At the r²SCAN level, Zn2AuInO4 in P63/mmc shows a unit cell volume (16 atoms) of 211.4 Å³. According to DFT-LDA, CaCdAg4S4 in C2/m has a cell volume V (Z = 2) of 377.4 Å³.